Simulation summary

VNbHf₂O₈F₂ (space group Cm, no. 8) | MACE-MPA-0 (machine-learned potential) (remark: doubtful: it relaxed to a cell whose proportions differ from the given one's by over 8%) | unit cell volume 491.9 Å³ | number of formula units Z 2 | volume per atom 17.57 Å³
WNbC (space group P3m1, no. 156) | DFT (PBEsol) | unit cell volume (Z = 1) 39.02 Å³
aluminium niobate (space group P2₁2₁2, no. 18) | DFT (PBEsol) | unit cell volume (12 atoms) 121.8 Å³
Al₄Ag₂Ti (space group R3̄m, no. 166) | MACE-MPA-0 (machine-learned potential) | unit cell volume (hexagonal axes, Z = 3) 363.9 Å³
ZnNiLu₂O₆ (space group C2/m, no. 12) | PET-OMat-S (machine-learned potential) | unit cell volume (Z = 2) 216.6 Å³
PdSc₄Ge₃ (space group Pmm2, no. 25) | DFT (r2SCAN) | unit cell volume (Z = 1) 153.6 Å³
W₂TiTa (space group Pm3̄m, no. 221) | PET-OMat-S (machine-learned potential) | unit cell volume 265.4 Å³ | number of formula units Z 4
RuNbTa (space group Fmm2, no. 42) | hybrid DFT (HSE06) | unit cell volume (Z = 4) 196.3 Å³
Ge₃Si₈C (space group P3m1, no. 156) | DFT (r2SCAN) | unit cell volume (Z = 1) 229.5 Å³
AlTiSi (space group P6̄2m, no. 189) | DFT (PBEsol) | unit cell volume (Z = 3) 133.1 Å³
In2Al5 (space group C2/m) | DFT (LDA) | unit cell volume 263.2 Å³ | number of formula units Z 2
Zn₄SSe₃ (space group I4̄2m, no. 121) | Stillinger-Weber (force field) | unit cell volume 353.4 Å³ | number of atoms in the cell 16
In₃Ir₂La₃ (space group P6̄2m, no. 189) | DFT (r2SCAN) | unit cell volume (Z = 1) 206.0 Å³
LuRu (space group Pm-3m) | DFT (PBEsol) | unit cell volume 35.56 Å³ | number of formula units Z 1
Al₂NaLiSe₄ (space group I4̄2m, no. 121) | PET-MAD-S 1.6 (machine-learned potential) | unit cell volume (16 atoms) 397.2 Å³
Ni₉Ti₈Si₂ (space group P6̄m2, no. 187) | DFT (r2SCAN) | unit cell volume (19 atoms) 243.8 Å³